First-principles data

Task: estimate the r2SCAN+rVV10 with HSE06 band edges result for MgF2(100) (P4_2/mnm) on top of HgCdO2(11-1) (C2/m).
Answer: ΔEv (film relative to the substrate) -4.25 eV and ΔEc (film relative to the substrate) 3.53 eV

Q: What does r2SCAN+rVV10 give for GaAs(110) (F-43m) on top of InGaP2(100) (P-4m2) [zincblende (110)], lattice match 3 (remark: this method missed its lab check)?
A: The ΔEv (film relative to the substrate) is 0.30 eV and the ΔEc (film relative to the substrate) is -0.16 eV.
As measured, the interface of Ga0.5In0.5P with GaAs has a valence band offset of 262 meV, or 0.262 eV (GaAs's edge is the higher, film, lattice-matched, from band gap difference of 483 meV minus measured conduction band offset, infrared intersubband absorption). As measured, the interface of GaAs with Ga0.5In0.5P has a conduction band offset of 137 meV (Ga0.5In0.5P's edge is the higher, composition x about 0.5, BEEM spectroscopy).

Q: What does r2SCAN+rVV10 with HSE06 band edges give for TiO2(112) (I4_1/amd) on top of ZnGeAs2(100) (I-42d)?
A: The ΔEv (film relative to the substrate) is -3.32 eV and the ΔEc (film relative to the substrate) is -0.750 eV.

Task: estimate the r2SCAN+rVV10 with HSE06 band edges result for HgCdTe2(100) (P-4m2) [zincblende (110)] on top of GeSe(100) (Pnma).
Answer: ΔEv (film relative to the substrate) -0.28 eV and ΔEc (film relative to the substrate) -1.18 eV

Task: estimate the r2SCAN+rVV10 with HSE06 band edges result for P63/mmc MoSe2(0001) on R-3m Sb2Te3(0001).
Answer: ΔEv (film relative to the substrate) -0.458 eV and ΔEc (film relative to the substrate) 0.731 eV

Task: estimate the r2SCAN+rVV10 with HSE06 band edges result for R-3c Al2O3(0001) on Pnma SrCaSi(001).
Answer: ΔEv (film relative to the substrate) -5.96 eV and ΔEc (film relative to the substrate) 1.40 eV

Task: estimate the r2SCAN+rVV10 with HSE06 band edges result for CdS(111)B (F-43m) on top of InSe(0001) (R3m), lattice match 2.
Answer: ΔEv (film relative to the substrate) 0.234 eV and ΔEc (film relative to the substrate) 1.22 eV

Task: estimate the r2SCAN+rVV10 with HSE06 band edges result for AlAs(110) (F-43m) on top of InGaAs2(112) (P-4m2) [zincblende (110)] (remark: not checked against measurements).
Answer: ΔEv (film relative to the substrate) -0.80 eV and ΔEc (film relative to the substrate) 0.62 eV

Task: estimate the r2SCAN+rVV10 with HSE06 band edges result for Ho2O2Se(01-11) (P-3m1) on top of SrTiO3(100) (Pm-3m) (remark: 4f levels left out).
Answer: ΔEv (film relative to the substrate) 1.83 eV and ΔEc (film relative to the substrate) 1.45 eV

Task: estimate the r2SCAN+rVV10 with HSE06 band edges result for BiFeO3(11-20) (R3c) on top of K2Te(110) (Fm-3m).
Answer: ΔEv (film relative to the substrate) -0.89 eV and ΔEc (film relative to the substrate) -0.29 eV

Q: What does r2SCAN+rVV10 with HSE06 band edges give for P-31m BaSb2O6(11-20) on Cmce LaOS(201)?
A: The ΔEv (film relative to the substrate) is -3.45 eV and the ΔEc (film relative to the substrate) is -1.10 eV.

Task: estimate the HSE result for GaP(110) (F-43m) on top of AgAlS2(110) (I-42d) (remark: this method missed its lab check).
Answer: ΔEv (film relative to the substrate) 1.04 eV and ΔEc (film relative to the substrate) 0.07 eV

Task: estimate the r2SCAN+rVV10 with HSE06 band edges result for P4/nmm BiOI(001) on Pmc21 AlInN2(100) [wurtzite (11-20)].
Answer: ΔEv (film relative to the substrate) -1.12 eV and ΔEc (film relative to the substrate) -1.62 eV

Q: What does r2SCAN+rVV10 with HSE06 band edges give for InAs(110) (F-43m) on top of BeSe(110) (F-43m)?
A: The ΔEv (film relative to the substrate) is 1.24 eV and the ΔEc (film relative to the substrate) is -1.81 eV.

Task: estimate the r2SCAN+rVV10 with HSE06 band edges result for R-3m Ba3Nb2O8(0001) on P63/mmc MoTe2(0001).
Answer: ΔEv (film relative to the substrate) -0.992 eV and ΔEc (film relative to the substrate) 3.99 eV

Q: What does r2SCAN+rVV10 with HSE06 band edges give for MnF2(110) (P4_2/mnm) on top of InGaO3(10-12) (P6_3/mmc)?
A: The ΔEv (film relative to the substrate) is 1.22 eV and the ΔEc (film relative to the substrate) is 2.74 eV.

Task: estimate the r2SCAN+rVV10 with HSE06 band edges result for MoS2(0001) (R3m) on top of CuBSe2(101) (I-42d).
Answer: ΔEv (film relative to the substrate) -0.51 eV and ΔEc (film relative to the substrate) -1.44 eV

Q: What does r2SCAN+rVV10 with HSE06 band edges give for ZrO2(001) (P4_2/nmc) on top of BaGeF6(10-10) (R-3m)?
A: The ΔEv (film relative to the substrate) is 2.86 eV and the ΔEc (film relative to the substrate) is -0.00547 eV.

Q: What does r2SCAN+rVV10 with HSE06 band edges give for YPtSb(100) (F-43m) on top of MgO(100) (Fm-3m)?
A: The ΔEv (film relative to the substrate) is 3.67 eV and the ΔEc (film relative to the substrate) is -2.39 eV.

Q: What does r2SCAN+rVV10 with HSE06 band edges give for R-3m KPrO2(10-14) on Pnma CaTiO3(001) (remark: 4f levels left out)?
A: The ΔEv (film relative to the substrate) is 0.271 eV and the ΔEc (film relative to the substrate) is 1.37 eV.

Q: What does r2SCAN+rVV10 with HSE06 band edges give for RuSe2(100) (Pa-3) on top of YCuO2(11-22) (P6_3/mmc)?
A: The ΔEv (film relative to the substrate) is 0.39 eV and the ΔEc (film relative to the substrate) is -2.31 eV.

Q: What does r2SCAN+rVV10 with HSE06 band edges give for YF3(101) (Pnma) on top of BiO2(111) (C2/c)?
A: The ΔEv (film relative to the substrate) is -2.71 eV and the ΔEc (film relative to the substrate) is 5.29 eV.

Task: estimate the r2SCAN+rVV10 with HSE06 band edges result for InAs(110) (F-43m) on top of Cu2MgSiS4(010) (Pmn2_1).
Answer: ΔEv (film relative to the substrate) 0.736 eV and ΔEc (film relative to the substrate) -2.08 eV

Q: What does r2SCAN+rVV10 with HSE06 band edges give for Pnma MoO3(100) on Cmcm MgTi2O5(001)?
A: The ΔEv (film relative to the substrate) is -2.20 eV and the ΔEc (film relative to the substrate) is -3.44 eV.

Q: What does r2SCAN+rVV10 with HSE06 band edges give for Xe(111) (Fm-3m) on top of HfO2(010) (Pbca)?
A: The ΔEv (film relative to the substrate) is 0.107 eV and the ΔEc (film relative to the substrate) is 1.07 eV.

Q: What does r2SCAN+rVV10 with HSE06 band edges give for ErAuSn(100) (F-43m) on top of CaSe(100) (Fm-3m) (remark: 4f levels left out)?
A: The ΔEv (film relative to the substrate) is 2.24 eV and the ΔEc (film relative to the substrate) is -0.581 eV.

Q: What does r2SCAN+rVV10 with HSE06 band edges give for ZnFe2O4(100) (Fd-3m) on top of Cu2ZnSiTe4(001) (I-42m)?
A: The ΔEv (film relative to the substrate) is -1.70 eV and the ΔEc (film relative to the substrate) is 0.31 eV.

Q: What does r2SCAN+rVV10 with HSE06 band edges give for CsF(110) (Fm-3m) on top of BaSnO3(110) (Pm-3m), lattice match 3?
A: The ΔEv (film relative to the substrate) is -1.03 eV and the ΔEc (film relative to the substrate) is 3.73 eV.

Q: What does r2SCAN+rVV10 with HSE06 band edges give for MoSe2(0001) (P6_3/mmc) on top of KNdTe2(0001) (R-3m) (remark: 4f levels left out)?
A: The ΔEv (film relative to the substrate) is -0.990 eV and the ΔEc (film relative to the substrate) is -1.18 eV.

Task: estimate the r2SCAN+rVV10 result for AgInSe2(110) (I-42d) on top of CdS(110) (F-43m) (remark: not checked against measurements).
Answer: ΔEv (film relative to the substrate) 0.95 eV and ΔEc (film relative to the substrate) -0.22 eV

Q: What does r2SCAN+rVV10 with HSE06 band edges give for GeTe(100) (Fm-3m) on top of BaO2(001) (I4/mmm)?
A: The ΔEv (film relative to the substrate) is 1.62 eV and the ΔEc (film relative to the substrate) is -1.95 eV.

Task: estimate the r2SCAN+rVV10 with HSE06 band edges result for P4/nmm SmSF(001) on Fd-3m Si(100), fit 2 (remark: 4f levels left out).
Answer: ΔEv (film relative to the substrate) -1.93 eV and ΔEc (film relative to the substrate) -1.01 eV